Computed values

Q: What does HSE06 give for BeWN2 in P63mc?
A: The E_form is -0.8 eV/atom.

Task: estimate the PET-OMAD-S (machine-learned potential) result for GaAl5 in P-6m2.
Answer: E_form 0.0 eV/atom

Task: estimate the MS-PBEl result for Sc3Fe2Cu in P4/mmm (remark: doubtful: it includes the strain energy of another functional's geometry).
Answer: E_form -0.1 eV/atom

Task: estimate the r2SCAN result for body-centered tetragonal Pa.
Answer: E_form 0.0 eV/atom

Q: What does r2SCAN give for Y(IO3)3 in P21/c?
A: The E_form is -1.1 eV/atom.

Task: estimate the r2SCAN result for Sr4H7 in P-43m.
Answer: E_form -0.6 eV/atom

Task: estimate the HSE06 result for NbAl4 in I4/m.
Answer: E_form -0.3 eV/atom

Task: estimate the r2SCAN result for a configurationally random alloy of Sc3.75Ti1.25Si3 in P63/mcm.
Answer: E_form -0.8 eV/atom